With r²SCAN+rVV10, we obtain for CsSn₆Te₈ [Immm] a magnetic moment per formula unit of 0.00 μB.

Calculations on Ba₂SrPuO₆ [P2₁/c] with r2SCAN (remark: the magnetic order is undecided) yield a magnetic moment per formula unit of 0.00 μB.